YCuSnS3 in Ama2
functional: r2SCAN
static relative permittivity: 19.9

Mg5Sn3Se8 in R-3m
functional: PBEsol
remark: doubtful: the gap is so narrow that the bands may be inverted
electron effective mass: 0.20 m0